Calculated properties

Fe4Mg3MnMo4O16 (Cm) / r2SCAN+U / energy lowering from the trial's own spin structure to the most stable one found, whether collinear or non-collinear: 3.4 meV per magnetic atom / stabilisation energy of non-collinear magnetic order at fixed crystal structure: 4.1 meV per magnetic atom / angle between the closest noncollinear magnetic moments: 70 deg / E(lowest collinear) − E(noncollinear): 3.4 meV per magnetic atom / noncoplanar stabilization energy relative to the most stable coplanar or collinear spin configuration: 0.0 meV per magnetic atom / energy of the FM state above the lowest magnetic order (collinear or noncollinear): 203 meV per magnetic atom